O4 Ru1 Ta1 in Cmmm, No. 65
functional: DFT-PBE
conventional cell volume (12 atoms): 138.2 Å³
volume per atom: 11.51 Å³